According to r²SCAN, Na3Tl3SnO8 [R-3m] has a distance to the convex hull of 22 meV/atom, a cohesion energy of 3.70 eV atom⁻¹, a density of 7.29 g/cc and a ΔE<sub>f</sub> with SOC of -1.311 eV atom⁻¹.
At the r2SCAN+rVV10 level, Ba4 O1 Sb2 [P2<sub>1</sub>/m] shows a distance to the convex hull of 63 meV/atom, a cohesion energy of 4.23 eV atom⁻¹, a density of 5.10 g/cc and a ΔE<sub>f</sub> with SOC of -1.753 eV atom⁻¹.
At the r2SCAN+U+rVV10 level, Cl6 Mn1 Nb1 [C2/c] shows a distance to the convex hull of 41 meV/atom and a density of 3.02 g/cc.
According to r²SCAN, Cs2 F8 K1 Pa1 [I-4m2] has a distance to the convex hull of 20 meV/atom, a cohesion energy of 4.93 eV atom⁻¹, a density of 4.59 g/cc and a ΔE<sub>f</sub> with SOC of -3.639 eV atom⁻¹.
At the r2SCAN+U level, Al1 Mo3 O14 Sr6 [C2] shows a distance to the convex hull of 4 meV/atom and a density of 5.57 g/cc.
According to r2SCAN+rVV10, Ag2 Br6 Ca1 Na2 [C2/m] has a distance to the convex hull of 23 meV/atom, a cohesion energy of 3.21 eV atom⁻¹ and a density of 4.40 g/cc.
At the r2SCAN+rVV10 level, BaYAgSe3 [Cmcm] shows a distance to the convex hull of 0.0 meV/atom, a cohesion energy of 4.79 eV atom⁻¹ and a density of 5.92 g/cc.
At the r²SCAN level, Mg3 O6 Po1 [R-3] shows a distance to the convex hull of 32 meV/atom, a cohesion energy of 4.52 eV atom⁻¹, a density of 5.35 g/cc and a ΔE<sub>f</sub> with SOC of -2.011 eV atom⁻¹.
At the r2SCAN+U level, KSrFeAmO6 [F-43m] shows a distance to the convex hull of 45 meV/atom, a density of 6.49 g/cc and a ΔE<sub>f</sub> with SOC of -2.405 eV atom⁻¹.
At the r2SCAN+U+rVV10 level, C<sub>2</sub>H<sub>6</sub>CoO<sub>6</sub> [P2<sub>1</sub>/c] shows a distance to the convex hull of 82 meV/atom and a density of 2.23 g/cc.
According to r²SCAN, TlUSbO6 [Imma] has a distance to the convex hull of 12 meV/atom, a cohesion energy of 5.22 eV atom⁻¹, a density of 7.02 g/cc and a ΔE<sub>f</sub> with SOC of -2.207 eV atom⁻¹.
According to r2SCAN+rVV10, Ba1 K4 S8 V2 [Ibam] has a distance to the convex hull of 0.0 meV/atom, a cohesion energy of 4.20 eV atom⁻¹ and a density of 2.70 g/cc.
According to r2SCAN+rVV10, Ag2 F6 Pb1 [P-1] has a distance to the convex hull of 62 meV/atom, a cohesion energy of 3.34 eV atom⁻¹, a density of 6.50 g/cc and a ΔE<sub>f</sub> with SOC of -1.664 eV atom⁻¹.
According to r2SCAN+rVV10, Ba6N3HCl2 [P-3m1] has a distance to the convex hull of 7 meV/atom, a cohesion energy of 4.07 eV atom⁻¹ and a density of 4.99 g/cc.
At the r2SCAN+rVV10 level, Cl9 Cs3 Li2 Pu1 [P-3m1] shows a distance to the convex hull of 12 meV/atom, a cohesion energy of 3.69 eV atom⁻¹, a density of 3.80 g/cc and a ΔE<sub>f</sub> with SOC of -2.290 eV atom⁻¹.
According to r2SCAN+rVV10, Br4 Ce1 Gd1 H2 [P-6m2] has a distance to the convex hull of 7 meV/atom, a cohesion energy of 4.14 eV atom⁻¹ and a density of 5.45 g/cc.
According to r2SCAN+U, F5 Ni3 O1 [Amm2] has a distance to the convex hull of 68 meV/atom and a density of 4.81 g/cc.
At the r2SCAN+rVV10 level, Br5 In2 Rb1 Zn1 [I4/mcm] shows a distance to the convex hull of 0.0 meV/atom, a cohesion energy of 2.82 eV atom⁻¹ and a density of 4.65 g/cc.
At the r2SCAN+rVV10 level, C<sub>10</sub>H<sub>8</sub>N<sub>6</sub>Se<sub>2</sub>Zn [Cmce] shows a distance to the convex hull of 270 meV/atom, a cohesion energy of 4.83 eV atom⁻¹ and a density of 2.24 g/cc.
At the r²SCAN level, beta-SDU shows a distance to the convex hull of 0.0 meV/atom, a cohesion energy of 6.02 eV atom⁻¹, a density of 6.56 g/cc and a ΔE<sub>f</sub> with SOC of -3.057 eV atom⁻¹. In experiments on Na2U2O7 (clarkeite, R-3m), the density is 6.39 g/cm³. In experiments on Na2U2O7 (phase not stated), the formation enthalpy is -3196.1 kJ/mol (298.15 K, solution calorimetry).
At the r²SCAN level, Rb2Cd2(SO4)3 [P213] shows a distance to the convex hull of 0.0 meV/atom, a cohesion energy of 4.19 eV atom⁻¹ and a density of 4.04 g/cc.
At the r2SCAN+rVV10 level, Ag1 In1 Se3 Zn1 [Cm] shows a distance to the convex hull of 18 meV/atom, a cohesion energy of 3.19 eV atom⁻¹ and a density of 5.64 g/cc.
At the r2SCAN+rVV10 level, Gd1 Po2 Tl1 [R-3m] shows a distance to the convex hull of 0.0 meV/atom, a cohesion energy of 3.85 eV atom⁻¹, a density of 8.83 g/cc and a ΔE<sub>f</sub> with SOC of -0.853 eV atom⁻¹.
According to r²SCAN, gamma-lead tetragermanate has a distance to the convex hull of 19 meV/atom, a cohesion energy of 4.87 eV atom⁻¹, a density of 5.97 g/cc and a ΔE<sub>f</sub> with SOC of -1.712 eV atom⁻¹. Measurements on PbGe4O9 (otjisumeite) find a density of 5.77 g/cm³ (single crystal, calculated from X-ray cell).